According to DFT-r2SCAN, K$_2$SrPbSn$_2$O$_7$ [P3, trigonal] (remark: doubtful) has a hole mass (harmonic mean over directions) of 5.738 m_e.
At the SOGGA level, CuIrSiS4 [Imma] (remark: doubtful) shows a hole mass (harmonic mean over directions) of 0.918 m_e.
At the vdW-DF2 level, Sr$_2$Sc$_2$Si$_2$PN$_5$ [P1, triclinic] (remark: doubtful) shows a hole mass (harmonic mean over directions) of 1.017 m_e.
At the PBEsol+SOC level, Ga$_3$AlPAs$_3$ [P3m1, trigonal] (+2% equibiaxial strain in (10$\bar{1}$0)) shows a hole mass (harmonic mean over directions) of 0.114 m_e.
According to rVV10, SbNTe [P2$_1$/c, monoclinic] has a hole mass (harmonic mean over directions) of 0.238 m_e.
At the DFT-r2SCAN level, In$_2$Te$_2$BrI [Cm, monoclinic] shows a hole mass (harmonic mean over directions) of 0.543 m_e.
According to DFT-PBEsol, AuAlS$_2$ [R$\bar{3}$m, rhombohedral] has a hole mass (harmonic mean over directions) of 0.603 m_e, a shear modulus (Hill average) of 30.73 GPa, a Young's modulus (Hill average) of 82.40 GPa, an elastic constant C11 of 113.8 GPa and an elastic constant C12 of 38.75 GPa.
According to r2SCAN+rVV10+SOC, GeCl$_3$F$_3$Si [C2/m, monoclinic] (under an applied pressure of 3 GPa) has a hole mass (harmonic mean over directions) of 1.284 m_e.
According to DFT-PBEsol, Ba$_6$SSe$_3$Te$_2$ [C2/m, monoclinic] has a hole mass (harmonic mean over directions) of 0.440 m_e, a shear modulus (Hill average) of 21.16 GPa, a Young's modulus (Hill average) of 53.44 GPa, a Poisson's ratio (Hill average) of 0.263, a longitudinal speed of sound in a polycrystal of 3.598 km/s and a transverse speed of sound in a polycrystal of 2.042 km/s.
According to EV93, Cu$_2$GeS$_3$ [Cmc2$_1$, orthorhombic] (remark: doubtful) has a hole mass (harmonic mean over directions) of 0.427 m_e.
According to DFT-PBEsol, Ag2NaLiZn2Se4 [C222] has a hole mass (harmonic mean over directions) of 0.725 m_e.
At the DFT-HSE06 level, Li$_3$NbO$_4$ [Pmn2$_1$, orthorhombic] (remark: doubtful) shows a hole mass (harmonic mean over directions) of 3.124 m_e.